## HfW2C2 [Immm, #71]
HSE06 hybrid DFT results
cell volume V (Z = 2): 128.0 Å³

## ordered Cd0.2Mg0.8O [I-4m2, #119]
DFT (PBEsol) results
cell volume V: 254.2 Å³
number of atoms in the cell: 20
volume per atom: 12.71 Å³

## KLiSe2 [P6_3/mmc, #194]
PET-OMat-S (machine-learned potential) results
cell volume V: 218.5 Å³
number of formula units Z: 2

## Au2Ga3 [P6_3/mmc, #194]
r2SCAN meta-GGA results
cell volume V (10 atoms): 187.7 Å³

## Cs2Na3LiF6 [C2]
r2SCAN meta-GGA results
cell volume V (24 atoms): 390.5 Å³

## Nb4VNi4P4 [I4/m, #87]
r2SCAN meta-GGA results
cell volume V: 337.0 Å³
number of atoms in the cell: 26

## CaSn(BO3)2 [R-3]
HSE06 hybrid DFT results
cell volume V (hexagonal axes, 30 atoms): 331.5 Å³
volume per atom: 11.05 Å³

## Sr3BiN [Pm-3m]
r2SCAN meta-GGA results
cell volume V: 142.4 Å³
number of formula units Z: 1
volume per atom: 28.49 Å³

## MoRhNi [P6_3/mmc, #194]
r2SCAN meta-GGA results
remark: doubtful
cell volume V: 80.26 Å³
number of atoms in the cell: 6
volume per atom: 13.38 Å³

## SrGdO2F [Pnma, #62]
r2SCAN meta-GGA results
cell volume V (20 atoms): 327.8 Å³

## marcasite-type ruthenium diantimonide
AM05 results
cell volume V: 125.7 Å³
number of atoms in the cell: 6

## TiCuZn6 [Amm2, #38]
r2SCAN meta-GGA results
cell volume V: 225.9 Å³
number of atoms in the cell: 16